First-principles data

r2SCAN+rVV10 with HSE06 band edges gives a Te vacancy defect in BaAgTeF (space group P4/nmm, #129) a (+2/+1) charge transition level above the VBM of 0.29 eV, a (+2/+1) charge transition level below the CBM of 2.23 eV, a (+1/0) charge transition level above the VBM of 0.37 eV, a (+1/0) charge transition level below the CBM of 2.15 eV, a (0/-1) charge transition level above the VBM of 2.09 eV and a (0/-1) charge transition level below the CBM of 0.43 eV.
r2SCAN with HSE06 band edges gives a Bi vacancy defect in α-Bi$_{2}$O$_{3}$ (space group P2$_{1}$/c, #14) (4e site (0.02, 0.18, 0.36)) (remark: further charges may be stable) a (+2/-1) charge transition level above the VBM of 0.77 eV, a (+2/-1) charge transition level below the CBM of 2.60 eV, a (-1/-3) charge transition level above the VBM of 0.88 eV and a (-1/-3) charge transition level below the CBM of 2.49 eV.
r2SCAN+rVV10 with HSE06 band edges gives Cd vacancy in CdZnTe2 (space group Cm) (site 2a at 0.24 0 0.74) a (+2/0) charge transition level above the VBM of 0.08 eV, a (+2/0) charge transition level below the CBM of 1.75 eV, a (0/-1) charge transition level above the VBM of 0.20 eV, a (0/-1) charge transition level below the CBM of 1.63 eV, a (-1/-2) charge transition level above the VBM of 0.49 eV and a (-1/-2) charge transition level below the CBM of 1.34 eV.
r2SCAN with HSE06 band edges gives an Al-on-Ge substitution in post-titanite CaGe$_{2}$O$_{5}$ (4e site (0, 0, 0.25)) (remark: further charges may be stable) a (0/-1) charge transition level above the VBM of 1.35 eV and a (0/-1) charge transition level below the CBM of 3.53 eV.
r2SCAN+rVV10 with HSE06 band edges gives a Li-on-Mg substitution in BaMg$_{2}$Sb$_{2}$ (space group P$\bar{3}$m1, #164) a (0/-1) charge transition level above the VBM of 0.03 eV and a (0/-1) charge transition level below the CBM of 1.33 eV.
r2SCAN with HSE06 band edges predicts that Sr vacancy in α-Sr3(PO4)2 (space group R-3m) (site 6c at 0 0 0.21) (remark: further charges may be stable) has a (-1/-2) charge transition level above the VBM of 1.68 eV and a (-1/-2) charge transition level below the CBM of 5.75 eV.
r2SCAN+rVV10 with HSE06 band edges predicts that a Ga vacancy defect in CsGaSe$_{3}$ (space group P2$_{1}$/c, #14) (remark: further charges may be stable) has a (+1/0) charge transition level above the VBM of 0.82 eV, a (+1/0) charge transition level below the CBM of 1.91 eV, a (0/-1) charge transition level above the VBM of 0.85 eV and a (0/-1) charge transition level below the CBM of 1.88 eV.
r2SCAN with HSE06 band edges gives interstitial N in MgO (space group Fm-3m) a (+2/+1) charge transition level above the VBM of 0.21 eV, a (+2/+1) charge transition level below the CBM of 6.33 eV, a (+1/0) charge transition level above the VBM of 2.47 eV, a (+1/0) charge transition level below the CBM of 4.07 eV, a (0/-1) charge transition level above the VBM of 3.94 eV and a (0/-1) charge transition level below the CBM of 2.60 eV.
hybrid DFT (HSE06) gives H in an interstitial position in ZnTaO$_{3}$F (space group P$\bar{1}$, #2) a (+1/-1) charge transition level above the VBM of 4.50 eV and a (+1/-1) charge transition level below the CBM of 1.47 eV.
r2SCAN+rVV10 with HSE06 band edges gives a Ba self-interstitial in BaSc$_{2}$Te$_{4}$ (space group Pnma, #62) (remark: further charges may be stable) a (+2/+1) charge transition level above the VBM of 0.95 eV, a (+2/+1) charge transition level below the CBM of 0.08 eV, a (+1/0) charge transition level above the VBM of 1.02 eV and a (+1/0) charge transition level below the CBM of 0.02 eV.
r2SCAN with HSE06 band edges predicts that a N-on-O substitution in La$_{6}$MoO$_{12}$ (space group R$\bar{3}$, #148) (Wyckoff site 18f, x = 0.04, y = 0.18, z = 0.89) has a (+3/+2) charge transition level above the VBM of 0.92 eV and a (+3/+2) charge transition level below the CBM of 2.80 eV.
DD-RSH-CAM predicts that a N-on-O substitution in melilite-type Sr$_{2}$ZnSi$_{2}$O$_{7}$ (on the 2c site with fractional coordinates (0, 0.5, 0.84)) has a (0/-1) charge transition level above the VBM of 3.87 eV and a (0/-1) charge transition level below the CBM of 4.30 eV.
hybrid DFT (HSE06) predicts that antisite Ca on the In sublattice in Ca$_{3}$In$_{2}$As$_{4}$ (space group Pnnm, #58) has a (0/-1) charge transition level above the VBM of 0.01 eV and a (0/-1) charge transition level below the CBM of 0.86 eV.
r2SCAN with HSE06 band edges predicts that a Mg-on-Al substitution in alpha-Al$_{2}$O$_{3}$ (remark: further charges may be stable) has a (0/-1) charge transition level above the VBM of 1.60 eV and a (0/-1) charge transition level below the CBM of 6.49 eV. Experimentally, Al2O3 (sapphire, R-3c) has a defect level above the valence band of 0.7 eV (single crystal, for Mg, 220 to 300 K, acceptor, thermal energy to free trapped hole, compensated crystals after UV excitation, thermal recombination kinetics).
DD-RSH-CAM gives antisite La on the Ga sublattice in La$_{2}$GaN$_{3}$ (space group C2/c, #15) a (+1/0) charge transition level above the VBM of 0.76 eV and a (+1/0) charge transition level below the CBM of 1.95 eV.
hybrid DFT (HSE06) gives the Al–Si complex (Al$_{Si}$–Si$_{C}$) in 4H-SiC a (+1/0) charge transition level above the VBM of 0.72 eV, a (+1/0) charge transition level below the CBM of 2.42 eV, a (0/-1) charge transition level above the VBM of 1.45 eV and a (0/-1) charge transition level below the CBM of 1.69 eV.
hybrid DFT (HSE06) predicts that a Sc vacancy defect in zircon-type ScAsO$_{4}$ (space group I4$_{1}$/amd, #141) (remark: further charges may be stable) has a (+1/-1) charge transition level above the VBM of 1.45 eV, a (+1/-1) charge transition level below the CBM of 4.55 eV, a (-1/-3) charge transition level above the VBM of 2.02 eV and a (-1/-3) charge transition level below the CBM of 3.98 eV.
DFT (r2SCAN) gives the Mg–Zr complex (Mg$_{Hf}$–Zr$_{Hf}$) in monoclinic HfO$_{2}$ (remark: the host may rearrange around Mg_Hf–Zr_Hf(+1); a lower state of Mg_Hf–Zr_Hf(+1) may be missing) a (+1/0) charge transition level above the VBM of 0.18 eV.
hybrid DFT (HSE06) predicts that Al on Mg's site in MgHgSi2P4 (space group I-4) has a (+1/0) charge transition level above the VBM of 2.17 eV and a (+1/0) charge transition level below the CBM of 0.03 eV.
hybrid DFT (HSE06) predicts that a Co-on-Mg substitution in MgCdSi$_{2}$P$_{4}$ (space group I$\bar{4}$, #82) has a (0/-1) charge transition level above the VBM of 1.79 eV and a (0/-1) charge transition level below the CBM of 0.32 eV.
r2SCAN with HSE06 band edges gives an O vacancy defect in Cu$_{2}$O$_{3}$ (space group Fdd2, #43) (16b site (0.02, 0.33, 0.12)) (remark: further charges may be stable) a (+2/+1) charge transition level above the VBM of 1.17 eV, a (+2/+1) charge transition level below the CBM of 0.37 eV, a (+1/0) charge transition level above the VBM of 1.54 eV and a (+1/0) charge transition level below the CBM of 0.01 eV.
r2SCAN with HSE06 band edges predicts that a Mg-on-Ga substitution in rhombohedral LaGaO$_{3}$ has a (0/-1) charge transition level above the VBM of 0.62 eV and a (0/-1) charge transition level below the CBM of 4.85 eV.
r2SCAN with HSE06 band edges gives O vacancy in Ba3MgSb2O9 (space group P63/mmc) (site 6h at 0.52 0.04 0.25) a (-1/-2) charge transition level above the VBM of 4.13 eV and a (-1/-2) charge transition level below the CBM of 0.69 eV.
hybrid DFT (HSE06) predicts that a Lu self-interstitial in Lu$_{4}$Hf$_{3}$O$_{12}$ (space group P$\bar{1}$, #2) has a (+3/+2) charge transition level above the VBM of 4.68 eV, a (+3/+2) charge transition level below the CBM of 1.52 eV, a (+2/+1) charge transition level above the VBM of 4.83 eV and a (+2/+1) charge transition level below the CBM of 1.37 eV.
r2SCAN with HSE06 band edges gives a Ta vacancy defect in wolframite InTaO$_{4}$ (space group P2/c, #13) (remark: further charges may be stable) a (0/-1) charge transition level above the VBM of 2.03 eV and a (0/-1) charge transition level below the CBM of 3.27 eV.
DD-RSH-CAM gives a S vacancy defect in Ag$_{2}$SnSe$_{2}$S (space group Cmc2$_{1}$, #36) a (0/-1) charge transition level above the VBM of 0.68 eV, a (0/-1) charge transition level below the CBM of 0.39 eV, a (-1/-2) charge transition level above the VBM of 1.00 eV and a (-1/-2) charge transition level below the CBM of 0.06 eV.
DD-RSH-CAM gives a Mg-on-Al substitution in YAlTeO$_{6}$ (space group P$\bar{3}$1c, #163) (remark: further charges may be stable) a (0/-1) charge transition level above the VBM of 2.29 eV and a (0/-1) charge transition level below the CBM of 5.22 eV.
hybrid DFT (HSE06) predicts that the N–N complex (N$_{O}$–N$_{O}$) in cuprite Cu$_{2}$O has a (+1/0) charge transition level above the VBM of 0.10 eV, a (+1/0) charge transition level below the CBM of 1.93 eV, a (0/-1) charge transition level above the VBM of 0.52 eV, a (0/-1) charge transition level below the CBM of 1.51 eV, a (-1/-2) charge transition level above the VBM of 1.24 eV and a (-1/-2) charge transition level below the CBM of 0.79 eV.
PBE0 gives Ge on Ga's site next to Zn on Ga's site in beta-Ga2O3 (space group C2/m) a (+2/+1) charge transition level above the VBM of 0.67 eV and a (+1/0) charge transition level above the VBM of 1.09 eV.
hybrid DFT (HSE06) predicts that a Mo-on-Sb substitution in LiSbF$_{6}$ (space group R$\bar{3}$, #148) has a (+1/0) charge transition level above the VBM of 4.04 eV, a (+1/0) charge transition level below the CBM of 3.72 eV, a (0/-1) charge transition level above the VBM of 6.45 eV and a (0/-1) charge transition level below the CBM of 1.32 eV.
hybrid DFT (HSE06) gives F on O's site in Sr2GeO4 (space group Fddd) a (+1/-1) charge transition level above the VBM of 3.86 eV and a (+1/-1) charge transition level below the CBM of 1.37 eV.
r2SCAN with HSE06 band edges gives a Li-on-Sr substitution in Ba$_{6}$SrZr(BO$_{3}$)$_{6}$ (space group R$\bar{3}$, #148) (remark: further charges may be stable) a (0/-1) charge transition level above the VBM of 1.52 eV and a (0/-1) charge transition level below the CBM of 4.36 eV.